Simulation summary

With PET-MAD-S 1.6 (machine-learned potential), we obtain for GaAl$_{2}$P$_{2}$As (#156) (ε$_{biax}$ = +3% in the (0001) plane) a volume of 22.2 Å³ per atom.
With PET-OMAD-S (machine-learned potential), we obtain for Hf$_{2}$ZrC$_{3}$ (#139) a bulk modulus of 223 GPa.